- Tl3InSc4O8 in Pm: SevenNet-l3i5+D3(BJ) (machine-learned potential) transverse wave speed cT in a polycrystalline solid 1.668 km s⁻¹, θD^el 213.1 K
- Ga2Te2Se in Cc: PET-OMat-S+D3(BJ) (machine-learned potential) transverse wave speed cT in a polycrystalline solid 1.865 km s⁻¹, θD^el 200.4 K